## LaZrPd4Al2 (P-6m2)
DFT-r2SCAN results
imaginary part of the interband dielectric function at 0.5 eV: 71
imaginary part of the interband dielectric function at 0.75 eV: 32
imaginary part of the interband dielectric function at 1 eV: 23
imaginary part of the interband dielectric function at 1.25 eV: 16
imaginary part of the interband dielectric function at 1.5 eV: 12
imaginary part of the interband dielectric function at 2 eV: 11